According to r2SCAN, ErCd2 (P6/mmm) has an unscreened Drude plasma frequency ħω_p of 5.67 eV, a lowest bare plasma energy over all polarisations of 4.98 eV, a lowest plasmon frequency of 7.59 eV, a −Re(ε)/Im(ε) at a wavelength of 633 nm of 0.64, an opaque-surface solar absorptance α_sol of 40 % and a VLT (10 nm film) of 43 %.
At the r2SCAN level, Li1 Rh2 Y3 (P-3m1) shows an unscreened Drude plasma frequency ħω_p of 3.52 eV, a lowest plasmon frequency of 11.09 eV, a −Re(ε)/Im(ε) at a wavelength of 633 nm of 0.26, an opaque-surface solar absorptance α_sol of 45 %, a VLT (10 nm film) of 38 % and a spectral width of the indefinite-permittivity range of 0.00 eV.
At the r2SCAN level, Ca1 Ga1 In1 Mg1 (F-43m) shows an unscreened Drude plasma frequency ħω_p of 4.02 eV, a lowest plasmon frequency of 11.93 eV, a −Re(ε)/Im(ε) at a wavelength of 633 nm of 2.3, an opaque-surface solar absorptance α_sol of 20 %, a VLT (10 nm film) of 41 % and a ⟨ε2^inter⟩ (800–2500 nm) of 52.
According to r2SCAN, Ir2 Pt5 Rh5 (C2/m) has an unscreened Drude plasma frequency ħω_p of 6.87 eV, a lowest bare plasma energy over all polarisations of 6.38 eV, a −Re(ε)/Im(ε) at a wavelength of 633 nm of 1.1, an opaque-surface solar absorptance α_sol of 18 %, a VLT (10 nm film) of 12 % and a spectral width of the indefinite-permittivity range of 0.00 eV.
According to r2SCAN, Au5 Ga1 Sc6 (Cmmm) has an unscreened Drude plasma frequency ħω_p of 3.44 eV, a lowest bare plasma energy over all polarisations of 2.99 eV, a lowest plasmon frequency of 12.39 eV, a −Re(ε)/Im(ε) at a wavelength of 633 nm of 0.17, an opaque-surface solar absorptance α_sol of 44 % and a VLT (10 nm film) of 45 %.
At the r2SCAN level, LaPtSi (P213) shows an unscreened Drude plasma frequency ħω_p of 1.64 eV, a lowest plasmon frequency of 13.44 eV, an opaque-surface solar absorptance α_sol of 49 %, a VLT (10 nm film) of 20 % and a ⟨ε2^inter⟩ (800–2500 nm) of 25.
At the r2SCAN level, Y4GeTeS2 (P2/m) shows an unscreened Drude plasma frequency ħω_p of 3.66 eV, a lowest bare plasma energy over all polarisations of 3.03 eV, a lowest plasmon frequency of 16.89 eV, an opaque-surface solar absorptance α_sol of 59 %, a VLT (10 nm film) of 50 % and a spectral width of the indefinite-permittivity range of 0.00 eV.
According to r2SCAN, Ga1 N3 Zr4 (P63/mmc) has an unscreened Drude plasma frequency ħω_p of 2.91 eV, a lowest plasmon frequency of 15.11 eV, a −Re(ε)/Im(ε) at a wavelength of 633 nm of 0.25, an opaque-surface solar absorptance α_sol of 36 %, a VLT (10 nm film) of 21 % and a spectral width of the indefinite-permittivity range of 0.00 eV.
At the r²SCAN+rVV10 level, Ag2 Sb1 Te3 (Immm) shows an unscreened Drude plasma frequency ħω_p of 4.67 eV, a lowest bare plasma energy over all polarisations of 3.93 eV, an opaque-surface solar absorptance α_sol of 38 %, a VLT (10 nm film) of 17 % and a ⟨ε2^inter⟩ (800–2500 nm) of 29.
According to r2SCAN, Ag2 Au2 Ga1 (Cmcm) has an unscreened Drude plasma frequency ħω_p of 6.96 eV, a lowest bare plasma energy over all polarisations of 6.49 eV, a −Re(ε)/Im(ε) at a wavelength of 633 nm of 1.6, an opaque-surface solar absorptance α_sol of 21 %, a VLT (10 nm film) of 33 % and a spectral width of the indefinite-permittivity range of 0.00 eV.
At the r²SCAN+rVV10 level, Au1 Ba1 Bi1 Pt1 Sb1 (P21/m) shows an unscreened Drude plasma frequency ħω_p of 4.00 eV, a lowest bare plasma energy over all polarisations of 3.11 eV, a lowest plasmon frequency of 11.84 eV, a −Re(ε)/Im(ε) at a wavelength of 633 nm of 0.18, an opaque-surface solar absorptance α_sol of 45 % and a VLT (10 nm film) of 36 %.
At the r2SCAN level, Y2Zn5Al (Cmcm) shows an unscreened Drude plasma frequency ħω_p of 3.27 eV, a lowest bare plasma energy over all polarisations of 2.52 eV, a lowest plasmon frequency of 13.41 eV, a −Re(ε)/Im(ε) at a wavelength of 633 nm of 0.43, an opaque-surface solar absorptance α_sol of 39 % and a VLT (10 nm film) of 32 %.
According to r2SCAN, Pd2 Rh1 Te2 (Ibam) has an unscreened Drude plasma frequency ħω_p of 3.63 eV, a lowest bare plasma energy over all polarisations of 3.26 eV, a lowest plasmon frequency of 17.81 eV, a −Re(ε)/Im(ε) at a wavelength of 633 nm of 0.01, an opaque-surface solar absorptance α_sol of 42 % and a VLT (10 nm film) of 22 %.
At the r2SCAN level, Hf1 Mg2 N4 Ta1 (P2/m) shows an unscreened Drude plasma frequency ħω_p of 4.28 eV, a lowest bare plasma energy over all polarisations of 3.05 eV, a lowest plasmon frequency of 1.88 eV, a photon-energy span of the clear window above the plasmon of 1.17 eV, an opaque-surface solar absorptance α_sol of 60 % and a VLT (10 nm film) of 93 %.
At the r2SCAN level, Ag5 Ga2 Mg4 (C2/m) shows an unscreened Drude plasma frequency ħω_p of 6.18 eV, a lowest bare plasma energy over all polarisations of 5.95 eV, a lowest plasmon frequency of 10.15 eV, a −Re(ε)/Im(ε) at a wavelength of 633 nm of 0.69, an opaque-surface solar absorptance α_sol of 24 % and a VLT (10 nm film) of 19 %.
At the r²SCAN+rVV10 level, Br1 C1 Y1 (C2/m) shows an unscreened Drude plasma frequency ħω_p of 3.77 eV, a lowest bare plasma energy over all polarisations of 0.34 eV, a lowest plasmon frequency of 2.45 eV, a photon-energy span of the clear window above the plasmon of 0.08 eV and an opaque-surface solar absorptance α_sol of 54 %.